First-principles data

With r2SCAN+U, we obtain for Ba5Nd8Mn4O21 (space group I4/m) a vibrational entropy at 50 K of 103 J/(mol K), a vibrational entropy at 100 K of 315 J/(mol K), a vibrational entropy at 200 K of 711 J/(mol K), a vibrational entropy at 298 K of 1015 J/(mol K), a vibrational entropy at 600 K of 1626 J/(mol K) and a vibrational entropy at 1000 K of 2098 J/(mol K).
With r2SCAN, harmonic, we obtain for TiGe (space group Pnma) an ω_upper/ω_lower of the lowest phonon gap (r2SCAN, 1 if none) of 1, a zero-point energy E_ZP from r2SCAN phonons of 39.0 meV per atom and a r²SCAN-calculated S_vib at 298 K of 54.8 J/(mol K).
With r2SCAN+rVV10, we obtain for Fr4CuSb2Cl12 (space group C2/m) an E_hull of 0.0 meV per atom, a total density of states (TDOS) at E_F of 0.11 per eV per atom, a γ_bare of 4.9 mJ/(mol K²), a density ρ of 4.67 g/cm^3 and a DFT+SOC formation energy of -1.632 eV atom⁻¹.
Calculations on CoAu2PdIn (space group P3m1) with PBEsol+DMFT yield a linear specific heat coefficient γ of 35.870 mJ/(mol K²).
Calculations on CO2 (space group P42/mnm) with r2SCAN+rVV10 yield a constant-volume heat capacity at 50 K of 20.7 J/(mol K), a constant-volume heat capacity at 100 K of 34.2 J/(mol K), a constant-volume heat capacity at 200 K of 42.9 J/(mol K), a constant-volume heat capacity at 298 K of 48.9 J/(mol K), a constant-volume heat capacity at 600 K of 59.4 J/(mol K) and a constant-volume heat capacity at 1000 K of 66.3 J/(mol K).
Calculations on LaAlTeO6 (space group P-31c) with r2SCAN yield a constant-volume heat capacity at 50 K of 24.3 J/(mol K), a constant-volume heat capacity at 100 K of 59.4 J/(mol K), a constant-volume heat capacity at 200 K of 121.5 J/(mol K), a constant-volume heat capacity at 298 K of 161.1 J/(mol K), a constant-volume heat capacity at 600 K of 204.3 J/(mol K) and a constant-volume heat capacity at 1000 K of 216.9 J/(mol K).
Calculations on Hg2PaCl5 (space group I4/mmm) with r2SCAN+rVV10 yield an E_hull of 67 meV per atom, a cohesive energy of 3.42 eV atom⁻¹, a total density of states (TDOS) at E_F of 0.65 per eV per atom, a γ_bare of 12.16 mJ/(mol K²), a density ρ of 5.32 g/cm^3 and a DFT+SOC formation energy of -1.550 eV atom⁻¹.
Calculations on Ta5Rh (space group P4/mmm) (-1% isotropic strain within the (001) plane) with PBEsol+DMFT yield a linear specific heat coefficient γ of 12.252 mJ/(mol K²).
With r2SCAN, we obtain for Mg2Rh4InGe (space group P4/mmm) an E_hull of 0.0 meV per atom, a cohesive energy of 4.58 eV atom⁻¹, a total density of states (TDOS) at E_F of 0.20 per eV per atom, a γ_bare of 3.76 mJ/(mol K²) and a density ρ of 9.15 g/cm^3.
With r2SCAN, we obtain for Y7SbS5 (space group Cmcm) an E_hull of 4 meV per atom, a cohesive energy of 5.52 eV atom⁻¹, a total density of states (TDOS) at E_F of 0.57 per eV per atom, a γ_bare of 17.6 mJ/(mol K²), a density ρ of 5.02 g/cm^3 and a DFT+SOC formation energy of -1.967 eV atom⁻¹.
Calculations on CdGaSbS (space group R3m) with r2SCAN+rVV10 yield a vibrational entropy at 50 K of 25.2 J/(mol K), a vibrational entropy at 100 K of 59.6 J/(mol K), a vibrational entropy at 200 K of 113.2 J/(mol K), a vibrational entropy at 298 K of 149.2 J/(mol K), a vibrational entropy at 600 K of 216.8 J/(mol K) and a vibrational entropy at 1000 K of 267.2 J/(mol K).
Calculations on Ba2AuSe (space group Pmmn) with r2SCAN+rVV10 yield a constant-volume heat capacity at 50 K of 65.2 J/(mol K), a constant-volume heat capacity at 100 K of 88.8 J/(mol K), a constant-volume heat capacity at 200 K of 96.8 J/(mol K), a constant-volume heat capacity at 298 K of 98.4 J/(mol K), a constant-volume heat capacity at 600 K of 99.6 J/(mol K) and a constant-volume heat capacity at 1000 K of 99.6 J/(mol K).